With r2SCAN meta-GGA, we obtain for Ga2B2As3Sb in #156 (-1% biaxial strain in the (10-10) plane) a unit cell dimension c of 12.59 angstrom, a crystal density of 5.526 g/cc, an average nearest-neighbor distance ⟨dNN⟩ of 2.227 angstrom, a minimum distance from Sb to its nearest neighbors of 2.495 angstrom, a longest Sb bond length in the first coordination shell of 2.585 angstrom and an ε⊥ (normal to the (10-10) plane) of 0.732 %. With GGA-PBEsol, we obtain for AlB2-type vanadium diboride in #191 a unit cell dimension c of 2.988 angstrom. Experiment gives it a = 2.998, c = 3.056 Å (C32, V-rich). With r2SCAN meta-GGA, we obtain for rhombohedral tetraaluminium tricarbide (+3% uniaxial strain along [11-20]) a unit cell dimension c of 24.85 angstrom, a crystal density of 2.938 g/cc, an average nearest-neighbor distance ⟨dNN⟩ of 1.959 angstrom, a minimum distance from Al to its nearest neighbors of 1.913 angstrom, a longest Al bond length in the first coordination shell of 2.210 angstrom and a ⟨ε⊥⟩ of -0.621 %. Experiment gives unstrained Al4C3 (D71, R-3m) a = 3.33, c = 24.94 Å. Experiment gives unstrained Al4C3 (hexagonal, R-3m) a density of 2.95 g/cm³ (298 K). With r2SCAN meta-GGA, we obtain for Ba2Ga3Si in #191 (-3% biaxial strain in the (11-20) plane) a unit cell dimension c of 4.977 angstrom, a crystal density of 5.349 g/cc, an average nearest-neighbor distance ⟨dNN⟩ of 2.785 angstrom, a minimum distance from Ba to its nearest neighbors of 3.463 angstrom, a longest Ba bond length in the first coordination shell of 3.553 angstrom and an ε⊥ (normal to the (11-20) plane) of 1.238 %. Calculations on rhombohedral BaTiO3 in R3m (+2% biaxial strain in the (10-10) plane) with r2SCAN meta-GGA yield a unit cell dimension c of 7.122 angstrom, a crystal density of 5.791 g/cc, an average nearest-neighbor distance ⟨dNN⟩ of 2.057 angstrom, a minimum distance from Ba to its nearest neighbors of 2.784 angstrom, a longest Ba bond length in the first coordination shell of 3.052 angstrom and an ε⊥ (normal to the (10-10) plane) of -1.035 %. In the lab, unstrained BaTiO3 (rhombohedral, R3m) shows a = 5.656, c = 6.951 Å (hexagonal axes). In the lab, unstrained BaTiO3 (tetragonal, P4mm) shows a density of 5.9988 g/cm³ (single crystal, 298 K). With r2SCAN meta-GGA, we obtain for Lu2NiGa in P4/mmm (remark: doubtful) a unit cell dimension c of 6.990 angstrom. With r2SCAN meta-GGA, we obtain for RbNa5P2 in P3m1 (remark: doubtful: two programs disagree under PBEsol) a unit cell dimension c of 10.15 angstrom. With r2SCAN meta-GGA, we obtain for WSi in P4/nmm (+2% uniaxial strain along [100]) a unit cell dimension c of 5.549 angstrom, a crystal density of 12.47 g/cc, an average nearest-neighbor distance ⟨dNN⟩ of 2.577 angstrom, a minimum distance from Si to its nearest neighbors of 2.577 angstrom, a longest Si bond length in the first coordination shell of 3.231 angstrom and a ⟨ε⊥⟩ of -0.584 %. With GGA-PBEsol, we obtain for CsTiI3 in #194 (+2% biaxial strain in the (10-10) plane) a unit cell dimension c of 6.416 angstrom, a crystal density of 4.979 g/cc, an average nearest-neighbor distance ⟨dNN⟩ of 3.064 angstrom, a minimum distance from Cs to its nearest neighbors of 3.970 angstrom, a longest Cs bond length in the first coordination shell of 4.180 angstrom and an ε⊥ (normal to the (10-10) plane) of -1.617 %.